| Compound | Space group | Theory | Remark | Highest-frequency Γ mode without LO–TO splitting [1/cm] |
|---|---|---|---|---|
| tetragonal W2RuCu | P4/mmm, #123 | DFT (PBEsol) | without LO-TO splitting | 227 |